tetragonal RbCuO in I4/mmm, V_O⁰, in the oxygen-rich limit by DFT-r2SCAN → unrelaxed E_form 4.57 eV, total moment difference (final − initial) 0.0 Bohr magnetons
monoclinic Y₃NTe₃ in P2₁/c, V_Y⁰, lattice site 4e, (x, y, z) = (0.34, 0.09, 0.8), at the Y-rich chemical potential by r2SCAN+rVV10 → unrelaxed E_form 7.79 eV
cubic ScCu₄In in F4̄3m, V_In⁰, in the indium-rich limit by DFT-r2SCAN (remark: ends as Cu on In's site beside a vacancy of Cu) → unrelaxed E_form 3.09 eV, total moment difference (final − initial) 0.0 Bohr magnetons
rhombohedral CaGa₂As₂ in R3̄m, V_As⁰, in the arsenic-rich limit by DFT-r2SCAN → unrelaxed E_form 3.58 eV
tetragonal magnesium orthotitanate, V_Mg⁰, 4a site (0, 0.25, 0), Mg-rich conditions by DFT-r2SCAN → unrelaxed E_form 10.10 eV, total moment difference (final − initial) 2 Bohr magnetons
BaYMn2O5 in P4/nmm, neutral Y vacancy, Y-rich by r2SCAN+U → unrelaxed E_form 11.12 eV, total moment difference (final − initial) 0.0 Bohr magnetons
monoclinic Co₂PdTa₄Se₁₂ in C2/m, V_Co⁰, in the cobalt-rich limit by r2SCAN+rVV10 → unrelaxed E_form 2.29 eV, total moment difference (final − initial) 0.0 Bohr magnetons
monoclinic lanthanum pentaphosphate (LaP₅O₁₄) in P2₁/c, V_O⁰, lattice site 4e, (x, y, z) = (0.27, 0.09, 0.38), at the O-rich chemical potential by DFT-r2SCAN → unrelaxed E_form 4.27 eV, total moment difference (final − initial) 0.0 Bohr magnetons
orthorhombic Y₃SbO₇ in Cmcm, V_Sb⁰, in the antimony-rich limit by DFT-r2SCAN → unrelaxed E_form 14.14 eV, total moment difference (final − initial) 3 Bohr magnetons
CaIrO3 in Pnma, neutral O vacancy, site 4c at 0.46 0.25 0.61, O-rich by DFT-r2SCAN → unrelaxed E_form 3.93 eV, total moment difference (final − initial) 0.1 Bohr magnetons
tetragonal ordered Hg₀.₄Cd₀.₄Zn₀.₂Te in I4̄m2, V_Zn⁰, in the zinc-rich limit by r2SCAN+rVV10 → unrelaxed E_form 2.56 eV, total moment difference (final − initial) 0.0 Bohr magnetons
hexagonal Ca₃La₃(BO₃)₅ in P6₃mc, V_Ca⁰, in the calcium-rich limit by DFT-r2SCAN → unrelaxed E_form 11.02 eV